{"compound": "CdBeTe2", "space_group": "Pmn2_1, #31", "method": "r2SCAN+rVV10 shifted to the HSE06 gap", "calculated E_onset − E_g [eV]": 0.43, "E_onset (direct absorption, α = 10/μm) [eV]": 3.31, "optical absorption coefficient for vertical transitions at a wavelength of 589 nm [per μm]": 0.00, "maximum theoretical PV efficiency for a 0.5-micrometer-thick absorber (direct absorption only) [%]": 8.5}
{"compound": "CuAs2Cl", "space_group": "R3m, #160", "method": "r2SCAN+rVV10 shifted to the HSE06 gap", "calculated E_onset − E_g [eV]": 0.73, "E_onset (direct absorption, α = 10/μm) [eV]": 1.80, "optical absorption coefficient for vertical transitions at a wavelength of 589 nm [per μm]": 16, "maximum theoretical PV efficiency for a 0.5-micrometer-thick absorber (direct absorption only) [%]": 13.7}
{"compound": "TaWTeSe3", "space_group": "Pm, #6", "method": "r2SCAN+rVV10 shifted to the HSE06 gap", "calculated E_onset − E_g [eV]": 0.17, "E_onset (direct absorption, α = 10/μm) [eV]": 0.64, "optical absorption coefficient for vertical transitions at a wavelength of 589 nm [per μm]": 9.4, "maximum theoretical PV efficiency for a 0.5-micrometer-thick absorber (direct absorption only) [%]": 12.1}
{"compound": "LiLa2CrO6", "space_group": "P-1", "method": "r2SCAN+U shifted to the HSE06 gap", "calculated E_onset − E_g [eV]": 0.02, "E_onset (direct absorption, α = 10/μm) [eV]": 4.61, "optical absorption coefficient for vertical transitions at a wavelength of 589 nm [per μm]": 0.00, "maximum theoretical PV efficiency for a 0.5-micrometer-thick absorber (direct absorption only) [%]": 9.0}